VCrMnRu [#216] / DFT-r2SCAN / heat of formation: -0.21 eV per atom
Rb3Ti3Te11 [P21/c] / r2SCAN+rVV10 / magnetic moment per atom: 0.00 μ_B/atom
BiGa2Al(BO3)4 [#5] / GW (G0W0 from r2SCAN) / calculated minimum direct energy gap: 6.56 eV / VBM quasiparticle weight Z: 0.80 / QP weight at the CBM: 0.84 / calculated SOC-corrected band gap: 5.36 eV / calculated min. direct gap (incl. SOC): 5.44 eV
KLiCdSe2 [#156] / r2SCAN+rVV10 / volume per atom: 25.7 A^3/atom